DFT results

orthorhombic BiCdS2Cl in Pnma
functional: DFT-r2SCAN
remark: without LO-TO splitting
top zone-centre optical mode: 315 cm-1

Er2O2S in P-3m1
functional: DFT-r2SCAN
remark: without LO-TO splitting
top zone-centre optical mode: 488 cm-1

SrCuScSe2S in Cmcm
functional: DFT-r2SCAN
remark: without LO-TO splitting
top zone-centre optical mode: 272 cm-1

cubic TiCu3S4 in P-43m
functional: DFT-HSE06
remark: without LO-TO splitting
top zone-centre optical mode: 462 cm-1

orthorhombic ordered Mg0.5Hg0.5Te in Pmn21, at p = 1 GPa
functional: DFT-r2SCAN
remark: without LO-TO splitting
top zone-centre optical mode: 272 cm-1

Mn2AlB2 MAB phase in Cmmm, +3% biaxial strain in the (001) plane
functional: DFT-HSE06
remark: doubtful: it relaxed to a cell whose proportions differ from the given one's by over 8%; without LO-TO splitting
top zone-centre optical mode: 888 cm-1

trigonal Ti5Mo4 in P-3m1
functional: PET-OMat-S (machine-learned potential)
remark: without LO-TO splitting
top zone-centre optical mode: 244 cm-1

monoclinic CaVO3 in C2/c
functional: r²SCAN+U
remark: has imaginary modes; without LO-TO splitting
top zone-centre optical mode: 770 cm-1

monoclinic PdAuZn in Cm, -2.25% biaxial strain parallel to (001)
functional: DFT-r2SCAN
remark: without LO-TO splitting
top zone-centre optical mode: 199 cm-1

tetragonal SrTiSb in I4/mmm
functional: DFT-PBEsol
remark: without LO-TO splitting
top zone-centre optical mode: 225 cm-1

monoclinic ordered InSn0.5Ge0.5S2 in P2/m
functional: DFT-HSE06
remark: without LO-TO splitting
top zone-centre optical mode: 221 cm-1

orthorhombic Ti3Mo5 in Pbam
functional: EAM (force field)
remark: without LO-TO splitting
top zone-centre optical mode: 301 cm-1